Simulation summary

TPSS run on As₂MgSi (Pna2₁, no. 33) finished: volume of the unit cell (16 atoms) = 382.7 Å³
SevenNet-l3i5+D3(BJ) (machine-learned potential) run on FGaS (Amm2, no. 38) (remark: doubtful: it relaxed to a cell whose proportions differ from the given one's by over 8%) finished: volume of the unit cell = 108.9 Å³, number of atoms in the cell = 6, volume per atom = 18.14 Å³